Simulation summary

Q: What does r2SCAN, for the best-conducting or the mean polarisation give for Fe5Ge2B (I4/mcm) (remark: above a zero of ε1 at 2.61 eV that is too damped to count)?
A: The energy of the lowest plasmon for the best-conducting or the mean polarisation is 20.38 eV.